First-principles data

We ran HSE06 with spin-orbit coupling on BiAuK2 (Cmcm, #63) and found that its inversion energy by HSE06 (negative if inverted) is 1.53 eV, its band gap by HSE06 with spin-orbit coupling is 1.27 eV and its topological band gap by HSE06 is 0.00 eV.